Computed values

orthorhombic BiAlO3 (Pcca) by DFT-r2SCAN (remark: without LO-TO splitting) -> highest zone-center phonon frequency 823 cm-1
Sr3RuO6 (R-3) by DFT-r2SCAN -> shear modulus 30.6 GPa, Young's modulus 83.1 GPa, Poisson ratio 0.36, density 4.85 g/cm³, hydrostatic bulk modulus 97.8 GPa, universal anisotropy index 0.52
monoclinic B4C (boron carbide) (Cm), n-type carriers by PBEsol on HSE06 bands (remark: Along at least one direction, the mobility isn't converged; The power factor isn't converged with the carriers' mesh of wavevectors) -> drift mobility at 300 K 300 cm²/(V s), weighted mobility at 300 K 600 cm²/(V s), diffusion coefficient at 300 K 7.8 cm²/s, momentum relaxation time at 300 K 110 fs, conductivity mass at 300 K 0.67 m_e, density of states mass of all valleys at 300 K 1.6 m_e
Cs2HF (R-3m) by DFT-r2SCAN -> r2SCAN gap without the coupling 3.76 eV
orthorhombic LaPtGa4 (Cmcm) by DFT-r2SCAN -> interband ε2 (0.5 eV) 69, interband ε2 (0.75 eV) 56, interband ε2 (1 eV) 44, interband ε2 (1.25 eV) 38, interband ε2 (1.5 eV) 32, interband ε2 (2 eV) 26
LaFeSi (P4/nmm) by DFT-r2SCAN -> log moment slope with log volume 0.69, hydrostatic bulk modulus 61.5 GPa
Ba2Ti13O22 (Cmce), F substituting for O (site 5 of 7), 1 in 44 by r²SCAN+D3(BJ)-ATM -> substitution energy 0.69 eV
orthorhombic Hf2N2S (Immm), n-type carriers by r²SCAN + SOC -> highest power factor over relaxation time (300 K) 17 ×10¹⁰ W/(m K² s), highest power factor over relaxation time (600 K) 49 ×10¹⁰ W/(m K² s), highest power factor over relaxation time (900 K) 80 ×10¹⁰ W/(m K² s)
stillwellite-type calcium borophosphate by DFT-r2SCAN -> largest electrons' part of the Pockels coefficient 0.11 pm/V
Hf3Al2 (P4/mbm) by DFT-r2SCAN -> bulk modulus 123 GPa
PtTe4 (R-3m) by r²SCAN+rVV10 -> net magnetic moment 0.00 μB/atom
kotulskite (PdTe) (P63/mmc) by DFT-r2SCAN -> states at the Fermi level 0.53 per eV per atom
hexagonal Y2AgCuO4 (P-6m2), (10-10)-oriented surface, terminated by AgO2 over 2 Y and, on the other side, terminated by CuO2 over 2 Y by DFT-r2SCAN -> mean surface energy 0.86 J/m², filled surface states above valence top 0.28 eV, mean tensile surface stress averaged over directions 0.3 N/m
orthorhombic Au2GaSn2 (Cmc21) by DFT-PBEsol -> formation energy -0.15 eV/atom
tetragonal InSn2Bi (P4/mmm) by DFT-HSE06 -> calculated band gap with spin-orbit coupling 0.00 eV
trigonal SrRuOsO6 (P312) by DFT-HSE06 -> calculated band gap 1.33 eV
Hf4AgAuN2 (Amm2) by DFT-r2SCAN -> plasma frequency 3.24 eV, rms Fermi velocity 4.81 ×10⁵ m/s, resistivity times mean free path 24.0 ×10⁻¹⁶ Ω m², lowest plasma frequency 2.51 eV, highest plasma frequency 3.83 eV, resistivity times mean free path along best axis 18.3 ×10⁻¹⁶ Ω m²
cubic C(111)/Sb2Te3(0001) junction by r²SCAN+rVV10 -> shortest distance across 2.46 Å
monoclinic AgGaOS (P21/c), hole transport by r²SCAN + SOC (remark: The undoped crystal's own electrons and holes change the coefficient by 10 μV/K or more up to 10¹⁸ per cm³ at 900 K, and the second set's often at heavier doping and lower temperature too. Those values hang on the gap, and on giving electrons and holes the same relaxation time. r2SCAN usually makes a gap too narrow. HSE06 gives these bands a gap of 1.91 eV) -> Seebeck coefficient at 300 K (doping 1e+18 per cm³) 716 μV/K, Seebeck coefficient at 300 K (doping 1e+19 per cm³) 517 μV/K, Seebeck coefficient at 300 K (doping 1e+20 per cm³) 321 μV/K, Seebeck coefficient at 300 K (doping 1e+21 per cm³) 136 μV/K
monoclinic Sb2O2S (P21/m) by r²SCAN+rVV10 -> electrons per atom (filled shells, S 3p) 4.5, band centre from the valence band top (filled shells, S 3p) -2.03 eV
orthorhombic Fe2CoSn3 (Cmmm) by DFT (LDA) -> calculated band gap 0.00 eV
tetragonal NbAgAu2 (P4/mmm) by DFT-r2SCAN -> unscreened plasma energy of free electrons 6.29 eV, least unscreened plasma energy over polarisations 4.79 eV, lowest plasmon 11.24 eV, plasmonic quality −ε1/ε2 at 633 nm 0.59, sunlight absorbed by an opaque piece 32 %, daylight through a 10 nm film 29 %
monoclinic MnNiSi2 (Cm) by DFT-r2SCAN -> resistivity times mean free path along worst axis 737 ×10⁻¹⁶ Ω m²
hexagonal NbN(10-10)/LiH(100) junction, fit 2 by r²SCAN+rVV10 (remark: this method failed a lab check: work of separation) -> work of separation 0.370 J/m²
trigonal ordered Mg0.25Cd0.75S0.75Se0.25 (P3m1), (0001)-plane biaxial strain: -1.2% by WC -> volume 25.0 Å³/atom
SrTeF6 (C2/m) by DFT-PBEsol (remark: doubtful) -> mean electron effective mass 1.13 m_e
ScCu5Ga6Si (P1), far pair by HSEsol (remark: doubtful: it includes the strain energy of another functional's geometry) -> interaction energy of the pair (negative for attraction) -0.003 eV
hexagonal CrGe2 (P6222) by TASK (remark: doubtful) -> mean electron effective mass 1.18 m_e
monoclinic Y4Co4Ga (C2/m), (010)-oriented surface, 4.0 Å thick by DFT-PBEsol -> surface energy 1.44 J/m2
triclinic BaMoF6 (P-1) by r²SCAN+U -> site moments (Mo) 1.10 μB
cubic CuRh2O4 by r²SCAN+U -> highest NQR line (O) 0.113 MHz
triclinic C18H38FeN14Ni (P-1) by r²SCAN+rVV10 -> energy above hull 139 meV/atom, cohesive energy 4.35 eV/atom, density 1.59 g/cm³